First-principles data

(NH4)2S4 [I-42d] by r2SCAN+rVV10 => unit cell volume (Z = 8) 1485 Å³
ZrPtS2Se2 [P2/m] by PBE+D3(BJ) => unit cell volume 127.8 Å³, number of formula units Z 1, volume per atom 21.30 Å³
TaZn2 [Fd-3m] by DFT-PBE => unit cell volume 355.8 Å³, number of atoms in the cell 24
Au2HgSiSTe3 [Cm] by DFT-PBEsol => unit cell volume 440.6 Å³, number of formula units Z 2
Sc4Pt2Ag [R-3m] by DFT (r2SCAN) => unit cell volume (hexagonal axes, Z = 3) 422.1 Å³, volume per atom 20.10 Å³
PtAu2 [I4/mmm] by DFT (r2SCAN) => unit cell volume 100.2 Å³, number of atoms in the cell 6
Ra2YNbO6 [Fm-3m] by DFT (r2SCAN) => unit cell volume (40 atoms) 623.2 Å³
RbTaI6 [C2/m] by rev-vdW-DF2 => unit cell volume 667.8 Å³, number of atoms in the cell 16, volume per atom 41.74 Å³
K2CdGeTe4 [I-42m] by DFT (r2SCAN) => unit cell volume 544.2 Å³, number of atoms in the cell 16
MgOs2O6 [Pnn2] by hybrid DFT (HSE06) => unit cell volume 206.5 Å³, number of atoms in the cell 18
Pb3GeSSe3 [Cm] by DFT-PBEsol => unit cell volume (Z = 2) 419.0 Å³
Mg3PtAl3Ge2 [P-62m] by DFT (r2SCAN) => unit cell volume (Z = 1) 157.6 Å³
Pr4O3I4 [Pmm2] by rev-vdW-DF2 => unit cell volume (11 atoms) 304.1 Å³
Ti5VPd3 [Fmm2] by DFT-PBEsol => unit cell volume 548.3 Å³, number of atoms in the cell 36, volume per atom 15.23 Å³
RbHgBiCl6 [P312] by DFT (r2SCAN) => unit cell volume (9 atoms) 307.2 Å³
NaLuHg2O4 [C2/c] by DFT (r2SCAN) => unit cell volume 505.3 Å³, number of atoms in the cell 32